Computed values

| Compound | Symmetry | Method | Result |
|---|---|---|---|
| Al2TeSSe | Cc | mBEEF | volume of the conventional unit cell 585.0 Å³; number of formula units Z 4 |
| NaAgCl2 | Pmmn | PBEsol | conventional cell volume 168.1 Å³; number of atoms in the cell 8 |